First-principles data

With r2SCAN, we obtain for Ni$_7$Pt$_5$ (space group P2, no. 3) a Ni 3d PDOS per atom integrated over occupied states of 8.7, a Pt 5d PDOS per atom integrated over occupied states of 9.0 and a mean energy of the filled platinum 5d states measured from the Fermi level of -3.85 eV.
With r2SCAN, we obtain for Ti5Mn4Au (space group P4/mmm) a Ti 3d PDOS per atom integrated over occupied states of 2.9, a mean energy of the filled titanium 3d states measured from the Fermi level of -1.83 eV, a Mn 3d PDOS per atom integrated over occupied states of 6.0, a mean energy of the filled manganese 3d states measured from the Fermi level of -1.78 eV, an Au 5d PDOS per atom integrated over occupied states of 9.6 and a mean energy of the filled gold 5d states measured from the Fermi level of -5.51 eV.
With r2SCAN+rVV10, we obtain for C$_{18}$H$_{26}$N$_2$O$_{14}$S$_2$ (space group P$\bar{1}$, no. 2) a C 2p PDOS per atom integrated over occupied states of 2.7, a VBM-referenced center of mass of the occupied C 2p partial DOS of -5.18 eV, a H 1s PDOS per atom integrated over occupied states of 0.6, a VBM-referenced center of mass of the occupied H 1s partial DOS of -6.42 eV, an O 2p PDOS per atom integrated over occupied states of 4.8 and a VBM-referenced center of mass of the occupied O 2p partial DOS of -3.92 eV.
Calculations on Ag2CrO4 (space group I-42m) with r2SCAN yield an Ag 4d PDOS per atom integrated over occupied states of 9.8, a VBM-referenced center of mass of the occupied Ag 4d partial DOS of -1.77 eV, a Cr 3d PDOS per atom integrated over occupied states of 4.0, a VBM-referenced center of mass of the occupied Cr 3d partial DOS of -4.65 eV, an O 2p PDOS per atom integrated over occupied states of 4.8 and a VBM-referenced center of mass of the occupied O 2p partial DOS of -3.60 eV.
With r2SCAN, we obtain for Sc3RhGa3Si2 (space group P-62m) a Ga 4p PDOS per atom integrated over occupied states of 2.3, a mean energy of the filled gallium 4p states measured from the Fermi level of -4.05 eV, a Si 3p PDOS per atom integrated over occupied states of 3.1 and a mean energy of the filled silicon 3p states measured from the Fermi level of -3.57 eV.
With r2SCAN, we obtain for Ca2LaMg5 (space group I4/mmm) a La 5d PDOS per atom integrated over occupied states of 3.6, a mean energy of the filled lanthanum 5d states measured from the Fermi level of -1.13 eV, a La 4f PDOS per atom integrated over occupied states of 0.1 and a mean energy of the filled lanthanum 4f states measured from the Fermi level of -0.56 eV.
Calculations on Ba$_3$BN$_3$ (space group P4/mmm, no. 123) with r2SCAN yield a Ba 5p PDOS per atom integrated over occupied states of 5.9, a VBM-referenced center of mass of the occupied Ba 5p partial DOS of -12.82 eV, a B 2p PDOS per atom integrated over occupied states of 1.5, a VBM-referenced center of mass of the occupied B 2p partial DOS of -3.92 eV, a N 2p PDOS per atom integrated over occupied states of 4.5 and a VBM-referenced center of mass of the occupied N 2p partial DOS of -2.23 eV.
With r2SCAN+U+rVV10, we obtain for diaboleite (Pb2Cu(OH)4Cl2) a Pb 6s PDOS per atom integrated over occupied states of 1.9, a VBM-referenced center of mass of the occupied Pb 6s partial DOS of -5.32 eV, a Pb 6p PDOS per atom integrated over occupied states of 1.0, a VBM-referenced center of mass of the occupied Pb 6p partial DOS of -2.80 eV, a Cu 3d PDOS per atom integrated over occupied states of 9.2 and a VBM-referenced center of mass of the occupied Cu 3d partial DOS of -3.19 eV.
Calculations on RuAgZn$_2$ (space group P4/mmm, no. 123) with r2SCAN yield a Ru 4d PDOS per atom integrated over occupied states of 8.0, a mean energy of the filled ruthenium 4d states measured from the Fermi level of -1.65 eV, an Ag 4d PDOS per atom integrated over occupied states of 9.8, a mean energy of the filled silver 4d states measured from the Fermi level of -5.40 eV, a Zn 3d PDOS per atom integrated over occupied states of 10 and a mean energy of the filled zinc 3d states measured from the Fermi level of -7.22 eV.
Calculations on Cs$_5$NpO$_5$ (space group C2/m, no. 12) with r2SCAN+U yield a Cs 5p PDOS per atom integrated over occupied states of 5.9, a mean energy of the filled cesium 5p states measured from the Fermi level of -10.13 eV, a Np 6d PDOS per atom integrated over occupied states of 1.8, a mean energy of the filled neptunium 6d states measured from the Fermi level of -4.72 eV, a Np 5f PDOS per atom integrated over occupied states of 3.6 and a mean energy of the filled neptunium 5f states measured from the Fermi level of -3.16 eV.
Calculations on Sr$_2$Rh$_3$IrSb$_4$ (space group P$\bar{4}$m2, no. 115) with r2SCAN yield a Sb 5p PDOS per atom integrated over occupied states of 3.5 and a mean energy of the filled antimony 5p states measured from the Fermi level of -3.87 eV.
With r2SCAN, we obtain for PrAlSi$_2$ (space group P$\bar{3}$m1, no. 164) a Pr 5d PDOS per atom integrated over occupied states of 2.4, a mean energy of the filled praseodymium 5d states measured from the Fermi level of -2.71 eV, an Al 3p PDOS per atom integrated over occupied states of 1.9, a mean energy of the filled aluminum 3p states measured from the Fermi level of -4.92 eV, a Si 3p PDOS per atom integrated over occupied states of 3.0 and a mean energy of the filled silicon 3p states measured from the Fermi level of -3.60 eV.